First-principles data

Fe₃O₂(O₂)₃ (space group R-3m, no. 166)
functional: r2SCAN meta-GGA
unit cell volume (hexagonal axes, Z = 3): 349.1 Å³